First-principles data

| formula | space group | functional | remark | result |
|---|---|---|---|---|
| VRhCo4 | F-43m | MACE-MPA-0 (machine-learned potential) | - | volume of the conventional unit cell (Z = 4) 286.1 Å³ |
| hexagonal vanadium disulfide (VS2) | P-6m2 | r2SCAN+rVV10 | - | unit cell volume (12 atoms) 211.2 Å³; volume per atom 17.60 Å³ |
| Ga2GeSiO7 | Cm | MACE-MPA-0 (machine-learned potential) | - | cell volume V (Z = 2) 250.2 Å³ |
| CuAu-type GaInAs2 | - | SevenNet-l3i5 (machine-learned potential) | - | unit cell volume 106.8 Å³; number of formula units Z 1 |
| RhCuAl2 | Fm-3m | LDA | - | cell volume V (Z = 4) 204.0 Å³ |
| tetragonal GaCuNi2 | P4/mmm | HSE06 | - | volume of the unit cell 45.88 Å³; number of atoms in the cell 4 |
| tetragonal NiRb3H5 | P4/mbm | r²SCAN | - | unit cell volume 342.4 Å³; number of formula units Z 2; volume per atom 19.02 Å³ |
| tetragonal Ru3V2 | I4/mmm | r²SCAN | - | volume of the conventional unit cell 135.7 Å³; number of formula units Z 2; volume per atom 13.57 Å³ |
| monoclinic BiIn4CaSb | Cm | HSE06 | doubtful: it relaxed to a cell whose proportions differ from the given one's by over 8% | unit-cell volume 395.5 Å³; number of formula units Z 2 |
| Ba2HfZrP4 | P2/m | HSE06 | - | cell volume V 196.7 Å³; number of atoms in the cell 8 |
| orthorhombic Bi2AuPd5 | Pmma | r²SCAN | - | cell volume 285.8 Å³; number of formula units Z 2 |
| trigonal Bi2Ca4O9 | P-3c1 | r²SCAN | - | cell volume V (Z = 2) 433.5 Å³ |